| Formula | Space group | Case | Theory | Remark | Result |
|---|---|---|---|---|---|
| thorium nitride iodide | No. 129 | negative charge carriers (e⁻) | r²SCAN + spin-orbit coupling | - | thermopower S with 1e+18 carriers/cm³ at 900 K -630 μV/K; thermopower S with 1e+19 carriers/cm³ at 900 K -432 μV/K; thermopower S with 1e+20 carriers/cm³ at 900 K -238 μV/K; thermopower S with 1e+21 carriers/cm³ at 900 K -96 μV/K |
| Cu2Fe5(PO4)6 | P-1 | - | r²SCAN+U | - | mean Bader atomic volume of copper 10.4 Å³; mean Bader atomic volume of iron 8.1 Å³; mean Bader atomic volume of phosphorus 2.8 Å³; mean Bader atomic volume of oxygen 13.7 Å³ |
| Ba2LaGaO5 | No. 14 | - | HSE06 | - | calculated band gap 5.3 eV |
| VPdAl2 | No. 123 | - | r2SCAN | - | Vzz(V) 0.63 ×10²¹ V/m²; quadrupole asymmetry parameter for vanadium 0.00; magnitude of the V quadrupole coupling constant 0.791 MHz; highest zero-field quadrupole resonance frequency of the V nuclei 0.169 MHz; Vzz(Pd) 6.86 ×10²¹ V/m²; quadrupole asymmetry parameter for palladium 0.00 |
| copper zinc tin sulphide | No. 111 | - | r²SCAN + spin-orbit coupling | The undoped crystal's own electrons and holes change the coefficient by 10 μV/K or more up to 10¹⁸ per cm³ at 300 K, up to 10²⁰ at 600 K and up to 10²⁰ at 900 K, and the second set's often at heavier doping and lower temperature too. Those values, of which some even have their sign reversed, hang on the gap, and on giving electrons and holes the same relaxation time. r2SCAN usually makes a gap too narrow. HSE06 gives these bands a gap of 0.98 eV | equilibrium electron-hole pair density of the undoped crystal at 300 K 3.6e+17 cm⁻³; equilibrium electron-hole pair density of the undoped crystal at 600 K 7.1e+18 cm⁻³; equilibrium electron-hole pair density of the undoped crystal at 900 K 2.7e+19 cm⁻³ |
| Cr2MoO8 | No. 35 | - | r²SCAN+U+rVV10 | - | density of states effective mass of holes 17 m_e; valence band effective density of states Nv at 300 K 1.7e+21 cm⁻³; valence-band separation Ev1 − Ev2 within the VBM spin channel 0.00 eV |
| Cd6Te5Se | No. 157 | - | HSE06 | - | calculated band gap 1.5 eV |
| LaYTeO6 | P-31c | - | r2SCAN | - | εs 19 |
| In2Ga2BAs5 | No. 119 | - | r2SCAN | - | softest optical mode frequency at q = 0 (negative if unstable) 46.20 cm-1 |
| Sb3AsNb4O16 | P1 | - | r2SCAN | - | softest optical mode frequency at q = 0 (negative if unstable) 64.54 cm-1; average electronic part of the relative permittivity 5.130; directionally averaged long-wavelength refractive index 2.265 |
| K6MgTe4 | No. 186 | - | r²SCAN+rVV10 | - | mean Bader atomic volume of potassium 24.1 Å³; mean Bader atomic volume of magnesium 7.5 Å³; mean Bader atomic volume of tellurium 64.7 Å³ |
| Ta3NbMo2 | P4/mmm | - | SevenNet-0 (machine-learned potential) | - | softest optical mode frequency at q = 0 (negative if unstable) 61.72 cm-1 |
| Hg3As4O12I2 | No. 2 | start: r²SCAN | G0W0 from r²SCAN | - | lowest direct QP gap from one-shot GW starting from r2SCAN 3.05 eV; energy difference between the lowest direct and fundamental quasiparticle gaps (G₀W₀, r²SCAN starting point) 0.00 eV |
| NiGe/InP(110) Schottky junction | - | - | r2SCAN | - | γ_int 0.866 J m-2 |
| PtZn2Al | No. 194 | - | r2SCAN | - | G 54.2 GPa; Young's modulus 144 GPa; negative ratio of transverse to axial strain 0.32; volumetric mass density 9.48 g cm⁻³; B 136 GPa; universal anisotropy index (5G_V/GR + KV/KR − 6) 0.25 |
| TiSbP3 | No. 6 | - | r2SCAN | doubtful: the cell and its end members may not have kept one structure | mixing enthalpy with respect to Cmmm TiP4 and Cmmm TiSb4 59.69 meV atom⁻¹ |
| AuGe2S2 | No. 12 | valence-band holes | HSE06 + spin-orbit coupling | - | (S²σ/τ)_max at T = 900 K 6.7 ×10¹⁰ W/(m K² s) |
| Ba5As2O2 | No. 69 | - | r²SCAN+rVV10 | - | NN Ba–O separation 2.55 Å; NN Ba–As separation 3.21 Å |
| LuScCu2O2Te2 | P4mm | - | PBEsol+U+D3(BJ)-ATM | - | effective mass of electrons 1.69 m_e |
| NdPaSe4 | C2/m | - | r²SCAN+rVV10 | - | electron effective mass parallel to the layers 3.1 m_e; electron DOS mass mde 9.3 m_e; effective DOS Nc (T = 300 K) 7.1e+20 cm⁻³; spacing of the two lowest CBs 0.01 eV; mh* 0.60 m_e; in-plane effective mass of holes 0.52 m_e |
| CsFe(HPO4)F2 | No. 20 | - | r²SCAN+U shifted to the HSE06 gap | - | direct-transition absorption onset at α = 1 × 10⁴ cm⁻¹ 4.34 eV; calculated absorption onset relative to the band gap 0.00 eV; direct-transition absorption onset at α = 10 × 10⁴ cm⁻¹ 4.37 eV; α at 589 nm (direct transitions only) 0.00 per μm; η_max of an ideal 0.5 μm thick solar cell (direct transitions only) 0.0 % |
| LiIrF5 | No. 15 | - | r2SCAN | - | maximum spin moment within an atomic sphere 0.50 μB; relative energy of the lowest-lying non-altermagnetic spin structure (lowest altermagnet taken as zero) -0.5 meV per magnetic atom |
| Ca2PdPt4Ge3 | No. 115 | - | r2SCAN | - | spectral width of the hyperbolic regime 0.00 eV; avg. Im ε_inter for λ from 800 to 2500 nm 36 |
| Nb3Au(100) covered by MgAu(100) | - | - | r²SCAN+rVV10 | - | work per unit area to separate the interface into two free surfaces 3.20 J m-2; minimum atom–atom distance between film and substrate 2.75 Å; work function of the film minus that of the substrate 0.26 eV |
| MoCo4Pt | No. 216 | +3% isotropic strain within the (001) plane | PBEsol | - | total magnetic moment per atom 0.6 μB per atom |
| Ag2GaBSe4 | I-4 | electrons | HSE06 + spin-orbit coupling | - | thermopower S with 1e+18 carriers/cm³ at 600 K -336 μV/K; thermopower S with 1e+19 carriers/cm³ at 600 K -155 μV/K; thermopower S with 1e+20 carriers/cm³ at 600 K -48 μV/K |
| lithium cerium tetraphosphate | No. 15 | - | r²SCAN+U and HSE06 | - | largest ωLO among the polar modes 1332 cm-1 |
| Cd3Te2Se | No. 9 | V_Cd center, 4a site (0.02, 0.42, 0.02), most favorable growth conditions for the defect | r²SCAN+rVV10 with HSE06 band edges | - | E_form (EF at midgap) 1.37 eV |
| LaRu2Zn3 | No. 191 | - | r2SCAN | - | NN Ru–Zn separation 2.62 Å; NN La–Ru separation 3.04 Å |
| KLiCeO3 | P21/m | - | r2SCAN | - | hull distance 38 meV atom⁻¹; cohesive energy of the solid 5.20 eV per atom; volumetric mass density 4.01 g cm⁻³ |
| iron diboride | No. 191 | - | PET-OMat-S (machine-learned potential) | - | bulk modulus K 199 GPa |
| sulphotsumoite (Bi3Te2S) | - | Ta_Bi center (next to 3 Bi), 1 out of 18 | r²SCAN+D3(BJ) | doubtful | total magnetic moment per cell 0.222 μB; largest atomic spin magnetic moment 0.120 μB |